{"formula": "Ti13Nb3", "sg": "Amm2", "xc": "r2SCAN meta-GGA", "mean Bader basin volume (Ti) [Å³]": 16.2, "mean Bader basin volume (Nb) [Å³]": 24.2}
{"formula": "Ag2MgSr2", "sg": "No. 127", "xc": "r2SCAN meta-GGA", "mean Bader basin volume (Sr) [Å³]": 21.9, "mean Bader basin volume (Mg) [Å³]": 25.9, "mean Bader basin volume (Ag) [Å³]": 39.5}
{"formula": "BiSn2Ti8", "sg": "No. 12", "xc": "r2SCAN meta-GGA", "mean Bader basin volume (Ti) [Å³]": 15.0, "mean Bader basin volume (Sn) [Å³]": 28.0, "mean Bader basin volume (Bi) [Å³]": 29.7}
{"formula": "Cu4La11Si6", "sg": "No. 12", "xc": "r2SCAN meta-GGA", "mean Bader basin volume (La) [Å³]": 26.0, "mean Bader basin volume (Cu) [Å³]": 19.3, "mean Bader basin volume (Si) [Å³]": 32.3}
{"formula": "MnTl3Cl6", "sg": "No. 2", "xc": "r²SCAN+U+rVV10", "mean Bader basin volume (Tl) [Å³]": 28.5, "mean Bader basin volume (Mn) [Å³]": 11.3, "mean Bader basin volume (Cl) [Å³]": 29.7}
{"formula": "BiCdSb", "sg": "No. 1", "xc": "r²SCAN+rVV10", "mean Bader basin volume (Cd) [Å³]": 22.2, "mean Bader basin volume (Bi) [Å³]": 30.9, "mean Bader basin volume (Sb) [Å³]": 30.4}
{"formula": "Cs3NpSn2Te6", "sg": "C2/m", "xc": "r²SCAN+rVV10", "mean Bader basin volume (Cs) [Å³]": 40.7, "mean Bader basin volume (Np) [Å³]": 22.7, "mean Bader basin volume (Sn) [Å³]": 25.3, "mean Bader basin volume (Te) [Å³]": 46.8}
{"formula": "Sn4AuIr3La2", "sg": "No. 115", "xc": "r2SCAN meta-GGA", "mean Bader basin volume (La) [Å³]": 22.6, "mean Bader basin volume (Ir) [Å³]": 26.0, "mean Bader basin volume (Au) [Å³]": 23.8, "mean Bader basin volume (Sn) [Å³]": 19.6}
{"formula": "Al4AgSr3", "sg": "No. 59", "xc": "r2SCAN meta-GGA", "mean Bader basin volume (Sr) [Å³]": 22.8, "mean Bader basin volume (Ag) [Å³]": 32.4, "mean Bader basin volume (Al) [Å³]": 32.3}
{"formula": "C9H10ClF2NPd", "sg": "No. 2", "xc": "r²SCAN+rVV10", "mean Bader basin volume (N) [Å³]": 8.0, "mean Bader basin volume (H) [Å³]": 6.4, "mean Bader basin volume (Pd) [Å³]": 20.6, "mean Bader basin volume (C) [Å³]": 9.2, "mean Bader basin volume (Cl) [Å³]": 28.1, "mean Bader basin volume (F) [Å³]": 15.5}
{"formula": "IrK3O4", "sg": "No. 139", "xc": "r2SCAN meta-GGA", "mean Bader basin volume (K) [Å³]": 18.9, "mean Bader basin volume (Ir) [Å³]": 19.8, "mean Bader basin volume (O) [Å³]": 16.0}
{"formula": "YYbCl6", "sg": "No. 5", "xc": "r²SCAN+rVV10", "mean Bader basin volume (Yb) [Å³]": 13.7, "mean Bader basin volume (Y) [Å³]": 13.9, "mean Bader basin volume (Cl) [Å³]": 33.5}
{"formula": "GaPd9Mn2", "sg": "No. 123", "xc": "r2SCAN meta-GGA", "mean Bader basin volume (Mn) [Å³]": 10.8, "mean Bader basin volume (Pd) [Å³]": 16.0, "mean Bader basin volume (Ga) [Å³]": 11.9}
{"formula": "InAu4Ag2", "sg": "No. 139", "xc": "r2SCAN meta-GGA", "mean Bader basin volume (Ag) [Å³]": 15.8, "mean Bader basin volume (Au) [Å³]": 20.8, "mean Bader basin volume (In) [Å³]": 19.3}
{"formula": "Cs3PbCe3Te8", "sg": "R-3m", "xc": "r²SCAN+rVV10", "mean Bader basin volume (Cs) [Å³]": 41.2, "mean Bader basin volume (Pb) [Å³]": 28.2, "mean Bader basin volume (Ce) [Å³]": 22.0, "mean Bader basin volume (Te) [Å³]": 50.3}
{"formula": "Fe2Y2CP2", "sg": "No. 12", "xc": "r2SCAN meta-GGA", "mean Bader basin volume (Y) [Å³]": 14.5, "mean Bader basin volume (Fe) [Å³]": 11.4, "mean Bader basin volume (C) [Å³]": 13.4, "mean Bader basin volume (P) [Å³]": 21.2}